AcAgO2 (R-3m, No. 166) / DFT-r2SCAN / volume of the unit cell (hexagonal axes, Z = 3): 254.6 Å³
AlGaY6Zn4 (C2/m, No. 12) / DFT-HSE06 / volume of the unit cell: 555.2 Å³ / number of atoms in the cell: 24
INa3S (R3m, No. 160) / DFT-PBE / volume of the unit cell (hexagonal axes): 454.8 Å³ / number of formula units Z: 3 / volume per atom: 30.32 Å³
O5TaV (Pnma, No. 62) / r2SCAN+U / volume of the unit cell: 460.6 Å³ / number of formula units Z: 4
Li3SbO4 (I4/mmm) / WC / volume of the unit cell (Z = 2): 152.3 Å³
Cl2CoO2Sr2 (I4/mmm, No. 139) / r2SCAN+U+rVV10 / volume of the unit cell (14 atoms): 245.8 Å³
I6KLaLiNa (R3, No. 146) / B1WC / volume of the unit cell (hexagonal axes): 1201 Å³ / number of formula units Z: 3 / volume per atom: 40.05 Å³
Cl6Cu2K2Sr (C2/m, No. 12) / r2SCAN+rVV10 / volume of the unit cell (22 atoms): 603.5 Å³
Ag4Ba3Sn2 (C2/m, No. 12) / DFT-r2SCAN / volume of the unit cell (18 atoms): 579.0 Å³ / volume per atom: 32.17 Å³
BaCaTi2O6 (Imm2) / MACE-MPA-0 (machine-learned potential) / volume of the unit cell: 256.0 Å³ / number of formula units Z: 2
Al3InN4 (P-43m, No. 215) / DFT-r2SCAN / volume of the unit cell: 92.48 Å³ / number of formula units Z: 1 / volume per atom: 11.56 Å³
Tm5CuHg2 (I4/mcm) / DFT-r2SCAN / volume of the unit cell: 789.4 Å³ / number of atoms in the cell: 32
Ag3PSe4 (P-43m, No. 215) / PET-OMAD-S (machine-learned potential) / volume of the unit cell: 194.5 Å³ / number of formula units Z: 1 / volume per atom: 24.31 Å³
InN5SiZr2 (P4/ncc, No. 130) / DFT-r2SCAN / volume of the unit cell: 421.6 Å³ / number of formula units Z: 4
Pt4Zn3Al (I4/mmm) / optB86b-vdW / volume of the unit cell: 229.6 Å³ / number of atoms in the cell: 16 / volume per atom: 14.35 Å³
MgZnGa2Al2O8 (Imm2) / DFT-PBEsol / volume of the unit cell: 279.0 Å³ / number of formula units Z: 2